Simulation summary

* tetragonal Fe1 Hf2 Pt1 Sb2 [I-42d]: PET-OMat-S (machine-learned potential) unit cell volume 483.3 Å³, number of atoms in the cell 24
* monoclinic Al1 Mo2 W3 [Cm]: OFR2 unit cell volume (Z = 2) 185.5 Å³, volume per atom 15.46 Å³